Calculated properties

formula  symmetry  method  result
CeHf3O8  P-1, #2  HSE06  unit-cell volume (Z = 2) 293.3 Å³
zinc metastannate (ZnSnO3)  Pnma, #62  r2SCAN  cell volume 220.0 Å³; number of atoms in the cell 20; volume per atom 11.00 Å³
PbTi2SnO6  P4/mmm, #123  MACE-MPA-0 (machine-learned potential)  unit cell volume 124.2 Å³; number of atoms in the cell 10; volume per atom 12.42 Å³
Tl2NiMnO6  R3, #146  r²SCAN+U  volume of the conventional unit cell (hexagonal axes) 335.4 Å³; number of formula units Z 3
Cu2PSe4F  C222_1, #20  r²SCAN+rVV10  unit cell volume (Z = 20) 3488 Å³; volume per atom 21.80 Å³
Ge3Si6C  Cm, #8  HISS  volume of the conventional unit cell 369.5 Å³; number of atoms in the cell 20; volume per atom 18.47 Å³
Ti3AuAl2  Cmmm, #65  SevenNet-l3i5 (machine-learned potential)  cell volume (Z = 2) 195.7 Å³
lithium cobalt arsenate (LiCoAsO4)  Pnma, #62  r²SCAN+U  cell volume 304.9 Å³; number of formula units Z 4
Cr5P4I4  P3m1, #156  SevenNet-l3i5 (machine-learned potential)  cell volume V 313.9 Å³; number of atoms in the cell 13
SrYAgS3  Pnma, #62  r2SCAN  unit cell volume 555.6 Å³; number of formula units Z 4
CaSn2Se3  P-3m1, #164  HSE06  cell volume 163.9 Å³; number of formula units Z 1; volume per atom 27.32 Å³
BaCd2O3  Immm, #71  r2SCAN  volume of the unit cell (12 atoms) 192.4 Å³; volume per atom 16.03 Å³
Sr5CaAl4  P4/mmm, #123  PBEsol  volume of the unit cell 327.0 Å³; number of atoms in the cell 10
SrCuFe2F8  Cmmm  PBEsol  unit cell volume (24 atoms) 322.8 Å³
barium orthogermanate (Ba2GeO4)  P2_1/m, #11  MACE-MPA-0 (machine-learned potential)  cell volume 266.2 Å³; number of atoms in the cell 14
K3NbO8  I-42m, #121  r2SCAN  unit cell volume 359.8 Å³; number of atoms in the cell 24; volume per atom 14.99 Å³